Simulation summary

InRh2V2 (I4/mmm, no. 139) by HSE06 => cell volume V (10 atoms) 146.0 Å³
EuVO4 (I41/amd) by LDA => cell volume V (Z = 4) 319.7 Å³
Hf3PbC2Ge2 (Cmm2, no. 35) by r2SCAN => cell volume V 348.3 Å³, number of formula units Z 2
Sc4YN5 (C2/m, no. 12) by r2SCAN => cell volume V (20 atoms) 241.2 Å³
Ga2Ni3Sb2 (C2/m, no. 12) by PBE => cell volume V (Z = 2) 241.9 Å³
ZnMgO2 (Cm, no. 8) by SevenNet-l3i5 (machine-learned potential) => cell volume V 197.2 Å³, number of atoms in the cell 16
alpha-CF4 (C2/c, no. 15) by rev-vdW-DF2 => cell volume V (20 atoms) 249.7 Å³, volume per atom 12.49 Å³
YPt2In (P21/m) by r2SCAN => cell volume V (Z = 2) 161.6 Å³, volume per atom 20.20 Å³
Ti3GaN (Pm-3m) by optB88-vdW => cell volume V 69.12 Å³, number of atoms in the cell 5
HfSrI2 (P-3m1, no. 164) by SevenNet-l3i5 (machine-learned potential) => cell volume V (4 atoms) 118.2 Å³
Zr2GaZn2N5 (R3m, no. 160) by r²SCAN+rVV10 => cell volume V (hexagonal axes, 30 atoms) 360.9 Å³
ZnCu3Sc2Mg2 (P-4m2, no. 115) by HSE12s => cell volume V 136.3 Å³, number of formula units Z 1
Ag3NaC2O6 (P-3m1, no. 164) by r2SCAN => cell volume V 153.8 Å³, number of atoms in the cell 12, volume per atom 12.82 Å³
PdNi2Si4 (R-3m) by PBEsol => cell volume V (hexagonal axes, Z = 3) 282.7 Å³
γ-CuI (F-43m, no. 216) by PBEsol => cell volume V (Z = 4) 213.2 Å³
Sr2TiRuO6 (I4/m) by PBE => cell volume V 246.0 Å³, number of atoms in the cell 20, volume per atom 12.30 Å³